orthorhombic CuDyS₂ in Pnma, orthorhombic
functional: r2SCAN meta-GGA
Fröhlich electron-phonon coupling parameter for holes: 1.42
polaron binding energy Ep (holes): 47 meV
polaron effective mass mp* (holes): 1.1 m₀
mean polar LO phonon energy: 33 meV

B-Ta₂O₅
functional: r2SCAN meta-GGA
Fröhlich electron-phonon coupling parameter for holes: 4.30
polaron binding energy Ep (holes): 394 meV
mean polar LO phonon energy: 86 meV

LaSiF7 in P21/m
functional: r2SCAN meta-GGA
Fröhlich electron-phonon coupling parameter for holes: 19.2
mean polar LO phonon energy: 40 meV

BaS2 in C2/c
functional: r2SCAN+rVV10 and r2SCAN
Fröhlich electron-phonon coupling parameter for holes: 3.85
polaron binding energy Ep (holes): 98 meV
mean polar LO phonon energy: 24 meV

rhombohedral Fe₃Ti₂As₂ in R3m, rhombohedral
functional: r2SCAN meta-GGA
Fröhlich electron-phonon coupling parameter for holes: 0.295
polaron binding energy Ep (holes): 14 meV
polaron effective mass mp* (holes): 0.85 m₀
mean polar LO phonon energy: 46 meV

monoclinic ordered Sn₀.₂₅Ge₀.₇₅Se in Pm, monoclinic
functional: r2SCAN+rVV10 and r2SCAN
Fröhlich electron-phonon coupling parameter for holes: 0.504
polaron binding energy Ep (holes): 12 meV
polaron effective mass mp* (holes): 0.47 m₀
mean polar LO phonon energy: 23 meV

SiNF in Pmn21
functional: r2SCAN+rVV10 and r2SCAN
Fröhlich electron-phonon coupling parameter for holes: 2.73
polaron binding energy Ep (holes): 271 meV
polaron effective mass mp* (holes): 3.6 m₀
mean polar LO phonon energy: 96 meV

W3MoS8 in P-6m2
functional: r2SCAN+rVV10 and r2SCAN
Fröhlich electron-phonon coupling parameter for holes: 0.005
polaron binding energy Ep (holes): 0.23 meV
polaron effective mass mp* (holes): 0.72 m₀